Computed values

When Y5Os2O12 in C2/m is calculated with r2SCAN shifted to the HSE06 gap, the index of refraction along b at a wavelength of 589 nm is 0.45, the principal refractive index at 589 nm (axis inclined 4° to c) is 1.95 and the refractive index (589 nm, nearly ⊥ bc plane) is 2.21.
When C₈H₈HgN₄S₂ in No. 43 is calculated with r2SCAN+rVV10 shifted to the HSE06 gap, the a-axis refractive index at 589 nm is 1.86, the index of refraction along b at a wavelength of 589 nm is 1.99 and the n (E ∥ c, λ = 589 nm) is 1.89.
We ran r2SCAN+rVV10 shifted to the HSE06 gap on C₅H₈LiNO₄ in No. 19 and found that its a-axis refractive index at 589 nm is 1.58, its index of refraction along b at a wavelength of 589 nm is 1.65 and its n (E ∥ c, λ = 589 nm) is 1.60.
When CsRb₂CaBr₅ in No. 71 is calculated with r2SCAN+rVV10 shifted to the HSE06 gap, the a-axis refractive index at 589 nm is 1.68, the index of refraction along b at a wavelength of 589 nm is 1.67 and the n (E ∥ c, λ = 589 nm) is 1.68.
We ran r2SCAN+rVV10 shifted to the HSE06 gap on Rb₄Ag₂BiAs in No. 38 and found that its a-axis refractive index at 589 nm is 3.68, its index of refraction along b at a wavelength of 589 nm is 3.00 and its n (E ∥ c, λ = 589 nm) is 3.83.
We ran r2SCAN+rVV10 shifted to the HSE06 gap on C20H16Cl2O4 in P-1 and found that its n(589 nm) at 29° from the a axis is 1.55, its principal refractive index at 589 nm (axis inclined 24° to c) is 1.88 and its refractive index at 589 nm in a direction 38° from the b axis is 2.20.
When Li₂AlBS₄ in No. 82 is calculated with r2SCAN shifted to the HSE06 gap, the refractive index at 589 nm (E ⊥ c) is 2.20 and the n (E ∥ c, λ = 589 nm) is 2.21.
We ran r2SCAN shifted to the HSE06 gap + spin-orbit coupling on SrBi4Ti4O15 in Cmc21 and found that its a-axis refractive index at 589 nm is 2.44, its index of refraction along b at a wavelength of 589 nm is 2.50 and its n (E ∥ c, λ = 589 nm) is 2.42.
When Ce₂O(PO₄)₂ in No. 64 is calculated with r2SCAN shifted to the HSE06 gap, the a-axis refractive index at 589 nm is 1.82, the index of refraction along b at a wavelength of 589 nm is 2.03 and the n (E ∥ c, λ = 589 nm) is 1.93.
We ran r2SCAN shifted to the HSE06 gap on InS in No. 166 and found that its refractive index at 589 nm (E ⊥ c) is 3.84 and its n (E ∥ c, λ = 589 nm) is 4.39.
When HgAsS₂Br in No. 11 is calculated with r2SCAN+rVV10 shifted to the HSE06 gap, the index of refraction along b at a wavelength of 589 nm is 2.60, the n(589 nm) at 36° from the a axis is 2.42 and the principal refractive index at 589 nm (axis inclined 26° to c) is 3.10.
When CaCuScSe3 in Cmcm is calculated with r2SCAN shifted to the HSE06 gap, the a-axis refractive index at 589 nm is 3.12, the index of refraction along b at a wavelength of 589 nm is 3.11 and the n (E ∥ c, λ = 589 nm) is 3.20.